First-principles data

[DFT-PBEsol] CdMg4S3Te2 (space group Imm2): mean electron mass = 0.21 electron masses
[AM05] PbBiAsO5 (space group P-1): mean electron mass = 0.63 electron masses
[r2SCAN+rVV10] CsLi2HoI6 (space group R-3): mean electron mass = 2.00 electron masses
[HLE16] Sc6S2OSe6 (space group Imm2): mean electron mass = 4.03 electron masses
[DFT-PBEsol] In4AlP2As3 (space group R3m) (remark: doubtful: the gap is so narrow that the bands may be inverted): mean electron mass = 0.03 electron masses
[r2SCAN+rVV10] La2GeTe (space group R3m): mean electron mass = 0.21 electron masses
[r2SCAN+U] Na2MnGeF6 (space group R3): mean electron mass = 0.93 electron masses
[DFT-r2SCAN] HoY4N5 (space group I4/mmm): mean electron mass = 0.22 electron masses
[GLLB-SC] Zn3STe2 (space group P3m1), +0.5% [1-100] uniaxial strain: mean electron mass = 0.15 electron masses
[WC] Sr2Te3Se3 (space group Cm) (remark: doubtful): mean electron mass = 0.26 electron masses
[DFT-r2SCAN] orthorhombic Eu2TiO5: mean electron mass = 29.00 electron masses
[r2SCAN+rVV10] BiSbO3 (space group R-3): mean electron mass = 0.99 electron masses